Calculated properties

ordered Ba0.6Ca0.4O (space group No. 143) by r²SCAN -> unit cell volume 1490 Å³, number of atoms in the cell 80
Te2PtS6 (space group No. 12) by optPBE-vdW -> unit cell volume (18 atoms) 443.3 Å³
MoMn3AlAs4 (space group Cmc21) by r²SCAN+rVV10 -> volume of the unit cell 2573 Å³, number of formula units Z 16
rock-salt hafnium monocarbide by TM -> unit-cell volume (Z = 4) 98.29 Å³
Tm2MoO6 (space group No. 15) by HSE -> volume of the unit cell (72 atoms) 879.8 Å³
Ba2TaO4 (space group No. 139) by r²SCAN+rVV10 -> cell volume V (Z = 2) 222.0 Å³
titanium monoxide (TiO) (space group No. 221) by SevenNet-l3i5 (machine-learned potential) -> conventional cell volume 68.30 Å³, number of atoms in the cell 6
HfPdRuGa (space group No. 216) by MACE-MPA-0 (machine-learned potential) -> volume of the conventional unit cell 252.1 Å³, number of atoms in the cell 16, volume per atom 15.75 Å³
Nb2CrFe (space group P4/mmm) by GGA-PBEsol -> conventional cell volume (Z = 1) 56.04 Å³, volume per atom 14.01 Å³
CaSnS2 (space group No. 123) by optB88-vdW -> cell volume 95.85 Å³, number of formula units Z 1
Na2CuNbS4 (space group No. 111) by r²SCAN -> unit-cell volume 262.0 Å³, number of formula units Z 1, volume per atom 32.75 Å³
beta-cristobalite-type germanium oxide (space group No. 122) by GGA-PBEsol (remark: doubtful) -> unit cell volume (Z = 4) 193.4 Å³
Au2CdSiTe4 (space group No. 121) by PET-MAD-S 1.6 (machine-learned potential) -> unit cell volume 493.0 Å³, number of atoms in the cell 16, volume per atom 30.81 Å³
TaMoSe (space group No. 129) by r²SCAN+D4 -> unit cell volume (Z = 2) 111.0 Å³
AgAlS2 (space group R3m) by PET-OMAD-S (machine-learned potential) -> unit cell volume (hexagonal axes) 215.6 Å³, number of atoms in the cell 12
RuRh (space group No. 164) by r²SCAN -> unit-cell volume (Z = 2) 54.50 Å³, volume per atom 13.62 Å³